DFT results

With GGA-PBEsol, we obtain for triclinic Al$_{12}$NiCo [P$\bar{1}$] (+1.2% axial strain in the [001] direction) a mean density of states in a window of roughly ±0.4 eV centred on E$_F$ of 0.405 states/eV per atom, an energy relative to the unstrained structure of 0.302 meV/atom and a uniaxial normal stress (compression negative) of 0.523 GPa.